Simulation summary

monoclinic CoRh2Pt6 (space group C2/m) by DFT-r2SCAN → volume 14.7 Å³ per atom
trigonal NiCoMnMo4B7N7SeS7Br3Cl3 (space group P3) by r2SCAN+rVV10 → volume 16.5 Å³ per atom
rhombohedral antimony trisulfide (space group R-3m) by HSE06 with spin–orbit coupling → undoped carriers of each sign (600 K) 3.4e+16 per cm³, undoped carriers of each sign (900 K) 7.9e+17 per cm³
cubic RbNpO3 (space group Pm-3m) by r2SCAN+U → sizes of spin moments (with spin-orbit coupling, Np) 1.73 μB